When FeGa₂Te₅ in P2₁/c is calculated with r2SCAN+rVV10, the unit cell volume is 1914 Å³ and the number of atoms in the cell is 64.
We ran PET-OMat-S (machine-learned potential) on Ba₃Pt₃Sr in R-3 and found that its unit cell volume (hexagonal axes) is 1483 Å³ and its number of formula units Z is 6.
When RbTaO3 in Cmmm is calculated with SevenNet-0+D3(BJ) (machine-learned potential), the unit cell volume (20 atoms) is 282.0 Å³.
We ran r²SCAN on Ti2Ni3Zn2 in R-3m and found that its unit cell volume (hexagonal axes, Z = 3) is 281.0 Å³.
When Au₄In₈LiRh₃ in Pm-3m is calculated with r²SCAN, the unit cell volume (16 atoms) is 289.6 Å³.
We ran HSE12s+SOC on YTaAl in P4/nmm and found that its unit cell volume is 135.9 Å³, its number of formula units Z is 2 and its volume per atom is 22.66 Å³.
We ran PBEsol on WRu8 in I4/mmm and found that its unit cell volume (18 atoms) is 245.5 Å³.
When Ge₅Pb₄Si in Imm2 is calculated with PBE, the unit cell volume is 618.0 Å³ and the number of atoms in the cell is 20.
We ran r²SCAN on Cr₆SiSn in Pm-3 and found that its unit cell volume is 99.55 Å³ and its number of formula units Z is 1.
We ran PBEsol on K₂Pt in Fm-3m and found that its unit cell volume is 417.9 Å³ and its number of formula units Z is 4.
When TlCrF4 in C2/c is calculated with r2SCAN+U, the unit cell volume (Z = 4) is 350.2 Å³ and the volume per atom is 14.59 Å³.
When AuBr₇Cs₂ in I4/mmm is calculated with PBEsol, the unit cell volume is 708.1 Å³ and the number of atoms in the cell is 20.
We ran r²SCAN on ThBC2P in C2 and found that its unit cell volume (Z = 4) is 316.4 Å³.
We ran r²SCAN on orthorhombic FeMnP and found that its unit cell volume (Z = 4) is 139.0 Å³.
When KTe₆Ti₂Y in P-31m is calculated with r2SCAN+rVV10, the unit cell volume is 349.8 Å³ and the number of formula units Z is 1.
We ran r²SCAN on wurtzite aluminum antimonide and found that its unit cell volume (Z = 2) is 118.2 Å³.
When GeMg₃Pt₅ in P4/nmm is calculated with r²SCAN, the unit cell volume (Z = 2) is 284.8 Å³ and the volume per atom is 15.82 Å³.
We ran HSE06 on Mg₂N₄SiSn in I-42m and found that its unit cell volume (16 atoms) is 191.8 Å³ and its volume per atom is 11.99 Å³.
We ran PET-MAD-S 1.6 (machine-learned potential) on PtRb₂Se₂ in Immm and found that its unit cell volume (Z = 2) is 296.0 Å³ and its volume per atom is 29.60 Å³.
When manganese metal (Mn) in Fm-3m is calculated with MEAM (force field), the unit cell volume is 50.07 Å³ and the number of atoms in the cell is 4.
We ran PBEsol on InGaAl2N4 in P3m1 and found that its unit cell volume is 95.08 Å³, its number of formula units Z is 1 and its volume per atom is 11.88 Å³.
When PbPd₂Sn₃ in Fmm2 is calculated with PBEsol, the unit cell volume is 508.8 Å³, the number of formula units Z is 4 and the volume per atom is 21.20 Å³.
We ran r²SCAN on Na2LiSbSe4 in I-4 and found that its unit cell volume is 442.4 Å³, its number of formula units Z is 2 and its volume per atom is 27.65 Å³.
We ran r²SCAN on NiPTa₄ in I422 and found that its unit cell volume is 184.8 Å³ and its number of atoms in the cell is 12.